Simulation summary

Formula & Symmetry & Functional & Result \\
\hline
CsPtSn2 & Cmcm & DFT-r2SCAN & electrons per atom (filled shells, Sn 5p) 2.7; band centre from the Fermi level (filled shells, Sn 5p) -2.71 eV \\
Na2SO4-V & - & DFT-r2SCAN & elastic constant (C11) 89.5 GPa; elastic constant (C12) 27.9 GPa; elastic constant (C13) 31.1 GPa; elastic constant (C22) 76.4 GPa; elastic constant (C23) 17.3 GPa; elastic constant (C33) 122 GPa \\